## CdZn4Se4S in Imm2
r²SCAN results
unit cell volume: 463.6 Å³
number of formula units Z: 2
volume per atom: 23.18 Å³

## C16H20O in P-1
r2SCAN+rVV10 results
unit cell volume (74 atoms): 589.0 Å³

## Ag3Al in C2/m
PET-OMAD-S (machine-learned potential) results
unit cell volume (16 atoms): 258.9 Å³

## K3Y2PaTe6 in C2/m
r2SCAN+rVV10 results
unit cell volume: 847.7 Å³
number of atoms in the cell: 24